Task: estimate the DFT-r2SCAN result for Ni2Se3 (space group P-31c).
Answer: ρλ figure of merit along the worst transport axis 34.2 ×10⁻¹⁶ Ω m² and spin polarization P of the electric current 2 %